{"formula": "In2GaPAs2", "sg": "Pm", "xc": "WC", "calculated VBM–CBM gap [eV]": 0.00}
{"formula": "magnesium cadmium beryllium selenide Mg2Cd2BeSe5", "sg": "Imm2", "xc": "r2SCAN meta-GGA", "lowest zone-centre optic mode frequency (negative when imaginary) [cm⁻¹]": 38.81, "average electronic part of the relative permittivity": 5.337, "static refractive index n(0) averaged over directions": 2.310}
{"formula": "FeNi2Te", "sg": "Amm2", "xc": "r2SCAN meta-GGA", "remark": "the magnetic order is undecided", "largest local moment [μB]": 3.12, "magnetic polarization J [T]": 0.63, "abs(P(E_F)) [%]": 5, "magnetic energy difference ΔE = E_other − E_FM (lowest-energy other order) [meV per magnetic atom]": 1}
{"formula": "silver platinum fluoride AgPtF6", "sg": "P-1", "xc": "r2SCAN meta-GGA", "cell volume per atom [Å³/atom]": 13.6}
{"formula": "Ag2SbTeSe2", "sg": "Cmc21", "xc": "r²SCAN+rVV10", "ρλ along the worst axis [×10⁻¹⁶ Ω m²]": 105}
{"formula": "Tl2Cr2TeS6", "sg": "C2/m", "xc": "r2SCAN meta-GGA", "energy above the ground-state hull [meV atom⁻¹]": 35, "E_coh [eV/atom]": 3.44, "theoretical density [g/cm^3]": 5.32, "SOC-corrected formation energy [eV/atom]": -0.577}
{"formula": "t-elemental selenium", "case": "uniaxial strain ∥ [11-20]: +1.5%", "xc": "r²SCAN+D3(BJ)", "remark": "doubtful", "hole conductivity effective mass (directional harmonic mean) [m0]": 0.392, "experiment": "unstrained Se (trigonal, P3121): hole mass 1.4 m_e (density-of-states)"}
{"formula": "intermetallic PdAuCu2Sn2", "sg": "Imma", "xc": "r2SCAN meta-GGA", "formation energy per atom [eV/atom]": -0.13}
{"formula": "cubic HoTl(100)/tetragonal Pb2ZrTiO6(110) [perovskite (100)] interface", "xc": "r²SCAN+rVV10", "shortest distance across the interface [angstrom]": 2.13, "interface dipole Δ [eV]": 0.36}
{"formula": "intermetallic Fe6Co", "sg": "R-3", "xc": "r2SCAN meta-GGA", "free-carrier plasma frequency [eV]": 6.15, "square root of the mean-square Fermi velocity [×10⁵ m/s]": 5.10, "ρ_0 × λ [×10⁻¹⁶ Ω m²]": 9.02, "minimum unscreened plasma frequency [eV]": 6.11, "ħω_p (max) [eV]": 6.22, "ρλ product along the best axis [×10⁻¹⁶ Ω m²]": 8.97}
{"formula": "cesium lithium titanium oxide Cs3LiTi7O16", "sg": "P1", "case": "hydrogen in an interstitial position", "xc": "r²SCAN with HSE06 band edges", "number of unpaired spins in charge state +1": 0.00, "number of unpaired spins in charge state 0": 1, "number of unpaired spins in charge state -1": 0.00}
{"formula": "intermetallic SrCu2ZnGa", "sg": "Imm2", "xc": "r2SCAN meta-GGA", "N(E_F) [per eV per atom]": 0.40}
{"formula": "Nd2Co5B4", "sg": "Fmmm", "xc": "r²SCAN+DMFT at 600 K with a fixed double counting", "remark": "4f levels left out", "DMFT-calculated visible light transmission (VLT) through a 10 nm metal layer [%]": 27, "E_g from paramagnetic DMFT optics [eV]": 0.0, "DMFT optical conductivity integrated up to 0.5 eV, normalized to the band-structure value [%]": 101, "DMFT absorption coefficient at 5000 nm [per μm]": 21.0, "DMFT reflectance at 5000 nm [%]": 78, "solar absorptance α_s of a planar surface (DMFT) [%]": 43.9}
{"formula": "hafnium zirconium palladium silicide Hf2ZrPd4Si4", "sg": "Immm", "xc": "r2SCAN meta-GGA", "calculated E_g (with SOC) [eV]": 0.00}
{"formula": "lithium titanium oxide Li8TiO6", "sg": "P6_3cm", "xc": "r2SCAN meta-GGA", "theoretical density [g/cm^3]": 2.34, "decomposition energy ΔE_d (compound minus competing phases) [meV atom⁻¹]": 9, "E_coh [eV/atom]": 4.63}
{"formula": "PdAg2S", "sg": "Cmcm", "xc": "r2SCAN meta-GGA", "cell volume per atom [Å³/atom]": 17.4}
{"formula": "InAl3", "sg": "C2/m", "xc": "HSE06 hybrid DFT", "formation energy per atom [eV/atom]": 0.14}
{"formula": "ordered TiSi0.75Ge0.25Te", "sg": "I-42m", "xc": "DFT (PBEsol)", "polycrystalline P-wave velocity [km s⁻¹]": 4.947, "shear sound speed (polycrystalline) [km s⁻¹]": 3.031, "Debye temperature (elastic) [K]": 376.2}
{"formula": "HfCuSi2", "sg": "P4/nmm", "xc": "r2SCAN meta-GGA", "theoretical density [g/cm^3]": 8.23, "decomposition energy ΔE_d (compound minus competing phases) [meV atom⁻¹]": 9, "E_coh [eV/atom]": 5.39, "Fermi-level density of states [per eV per atom]": 0.34}
{"formula": "NdCdTl", "sg": "P63/mmc", "xc": "r2SCAN meta-GGA", "remark": "metallic, and in good metals electrons carry most of the heat", "Pugh's ductility index (B/G)": 1.68, "longitudinal acoustic velocity [km s⁻¹]": 3.34, "transverse speed of sound [km s⁻¹]": 1.93, "average sound speed v_avg [km s⁻¹]": 2.14, "θ_D [K]": 213, "glass limit of κ_lat [W/m·K]": 0.45}
{"formula": "cobalt aluminum silicide Co2AlSi", "sg": "Fm-3m", "case": "(110) facet, 7.9-Å-thick slab", "xc": "BEEF-vdW", "average DOS within approximately ±0.2 eV of the Fermi level [states/eV per atom]": 0.536, "maximum local spin moment [μB]": 0.000}
{"formula": "In3GaP3As", "sg": "P3m1", "case": "neutral As vacancy, 32-atom cell, from the pure elements", "xc": "WC", "remark": "doubtful: it includes the strain energy of another functional's geometry", "ΔE_f [eV]": 2.03}
{"formula": "Mg2Pd5Al", "sg": "Pbam", "xc": "r2SCAN meta-GGA", "free-carrier plasma energy without interband screening [eV]": 4.52, "lowest of the three principal unscreened plasma energies [eV]": 4.28, "plasmonic figure of merit −ε′/ε″ at 633 nm": 0.71, "solar absorptance of an opaque sample [%]": 35, "luminous transmittance T_lum for a 10 nm thin film [%]": 27, "energy width ΔE of the hyperbolic window [eV]": 0.00}
{"formula": "C6H3Cl2OTl", "sg": "P2_1/c", "xc": "HSE06 hybrid DFT", "calculated VBM–CBM gap [eV]": 3.78}
{"formula": "intermetallic Pd12SnBi3", "sg": "P4/mmm", "case": "(114) facet", "xc": "RPBE", "remark": "on (114), next to Pd", "DFT-RPBE CH4 dissociation barrier starting from the gas-phase molecule [eV]": 1.49, "RPBE transition-state energy for CH4 dissociation [eV]": 1.49, "final-state energy E_FS for CH4 dissociation (adjacent fragments, RPBE) [eV]": 1.17}
{"formula": "monoclinic CuAl(11-2)/cubic BN(110) interface", "xc": "r²SCAN+rVV10", "remark": "this method failed a lab check: work of separation", "ideal work of separation [J/m^2]": 1.32}
{"formula": "K3NdP2S8", "sg": "P21/c", "xc": "r²SCAN+rVV10", "elastic constant C44 [GPa]": 6.5, "elastic constant C55 [GPa]": 12.2, "elastic constant C66 [GPa]": 6.2, "elastic constant C15 [GPa]": 7.8, "elastic constant C25 [GPa]": -1.8, "elastic constant C35 [GPa]": 7.1}
{"formula": "Mn4Nb2O9", "sg": "P-3c1", "xc": "r²SCAN+U", "Pugh's ductility index (B/G)": 2.89, "longitudinal acoustic velocity [km s⁻¹]": 6.60, "transverse speed of sound [km s⁻¹]": 3.21, "average sound speed v_avg [km s⁻¹]": 3.61, "θ_D [K]": 473, "glass limit of κ_lat [W/m·K]": 1.4}
{"formula": "amorphous As21Ge5Te74", "xc": "r²SCAN+rVV10", "remark": "a learned potential made the glass", "density (d) [g/cm^3]": 5.484, "Young's modulus E [GPa]": 19.162, "⟨CN⟩": 2.453, "average bond length d_avg [angstrom]": 2.714, "formation energy relative to the pure elements [eV/atom]": 0.109}
{"formula": "selenious anhydride (SeO2)", "sg": "P4_2/mbc", "xc": "r²SCAN+rVV10", "formation energy per atom [eV/atom]": -0.75, "experiment": "formation enthalpy -0.774 eV/atom"}
{"formula": "BaAu2SiSe3S", "sg": "P1", "xc": "r²SCAN + SOC", "remark": "The undoped crystal's own electrons and holes change the coefficient by 10 μV/K or more up to 10¹⁸ per cm³ at 900 K, and the second set's often at heavier doping and lower temperature too. Those values hang on the gap, and on giving electrons and holes the same relaxation time. r2SCAN usually makes a gap too narrow. HSE06 gives these bands a gap of 1.41 eV", "thermoelectric power of the undoped crystal along its lowest-resistivity direction at 600 K [uV/K]": 49, "thermoelectric power of the undoped crystal along its lowest-resistivity direction at 900 K [uV/K]": 35, "undoped Seebeck coefficient along the second-best conducting direction at 600 K [uV/K]": -676, "undoped Seebeck coefficient along the second-best conducting direction at 900 K [uV/K]": -466, "intrinsic thermopower along the third most conductive direction at 600 K [uV/K]": -46, "intrinsic thermopower along the third most conductive direction at 900 K [uV/K]": -59}
{"formula": "LaScO3/Ba0.5Pb0.5TiO3 on LaScO3(001)", "xc": "a dielectric-dependent hybrid + SOC", "remark": "this method failed a lab check: barrier for electrons", "barrier height for electrons going from LaScO3 to Ba0.5Pb0.5TiO3 [eV]": -2.785}